YInTe₂ (space group R3̄m) by r2SCAN meta-GGA → conventional cell volume (hexagonal axes, Z = 3) 409.1 Å³, volume per atom 34.09 Å³
NaLiC₂O₄ (space group P1) by HSE06 hybrid DFT → volume of the unit cell 94.40 Å³, number of formula units Z 1, volume per atom 11.80 Å³
Zr₃Ir₂CuAl₃ (space group P6̄2m) by DFT-LDA → cell volume V 147.7 Å³, number of formula units Z 1
CaInSeS (space group R3m) by DFT (PBEsol) → volume of the unit cell (hexagonal axes) 286.7 Å³, number of formula units Z 3
D03 Ta₃W by r²SCAN+rVV10 → cell volume V (Z = 4) 275.5 Å³
zinc-blende InP (space group F-43m) by DFT (PBEsol) → cell volume V (8 atoms) 203.1 Å³, volume per atom 25.39 Å³
PbC₁₂N₄H₁₀Br₂ (space group P1̄) by r²SCAN+rVV10 → cell volume V (Z = 1) 382.2 Å³, volume per atom 13.18 Å³
SrCa₃S₄ (space group Cmmm) by BEEF-vdW → unit-cell volume 397.8 Å³, number of formula units Z 2
Co₅Ag₆Ir (space group P3m1) by PET-OMat-S (machine-learned potential) → unit cell volume (Z = 1) 176.6 Å³, volume per atom 14.72 Å³
In₂GaN₃ (space group P3̄m1) by DFT (PBEsol) → volume of the conventional unit cell (6 atoms) 69.15 Å³
Rh2AgCu3 (space group Pm) by DFT (PBE) → unit-cell volume (6 atoms) 83.45 Å³, volume per atom 13.91 Å³
Rb₂YZn₃F₁₂ (space group R3̄m) by r2SCAN meta-GGA → conventional cell volume (hexagonal axes, 54 atoms) 868.9 Å³
Ca4O3 (space group P4/mmm) by r2SCAN meta-GGA → unit cell volume 1321 Å³, number of formula units Z 11
TiVNi₆ (space group Cmmm) by r2SCAN meta-GGA → cell volume (16 atoms) 178.3 Å³
In₃GaSe₃S (space group R3m) by r²SCAN+D3(BJ) → cell volume V (hexagonal axes) 659.6 Å³, number of atoms in the cell 24
HgCd3SeTe3 (space group P3m1) by PET-OMat-S (machine-learned potential) → cell volume V 278.7 Å³, number of formula units Z 1, volume per atom 34.84 Å³